Simulation summary

When orthorhombic K$_2$SiO$_3$ in Cmc2$_1$ is calculated with GGA-PBEsol, the unit cell volume is 399.7 Å³ and the number of formula units Z is 4.

We ran GGA-PBE on orthorhombic NiCoFe$_2$ in Pmmm and found that its unit cell volume is 45.37 Å³ and its number of formula units Z is 1.

When tetragonal ordered SnSe$_{0.5}$Te$_{0.5}$ in P4/mmm is calculated with MACE-MPA-0 (machine-learned potential), the unit cell volume (4 atoms) is 121.0 Å³.

We ran GGA-PBE on rhombohedral GaBiO$_3$ in R3c and found that its unit cell volume (hexagonal axes, Z = 6) is 382.1 Å³.